formula  space group  system  method  MFA Curie temperature from a fit to magnetic orderings calculated with HSE06 [K]  paramagnetic Curie temperature θp by energy-mapping analysis with HSE06 [K]  width of the magnon spectrum from mapping HSE06 energies of magnetic orders onto a spin model [meV]  magnon stiffness by total-energy mapping with HSE06 [meV Å²]
Fe₁₁O₁₆  Pm  transition: Curie  HSE06 fit to orders  759  -685  134  269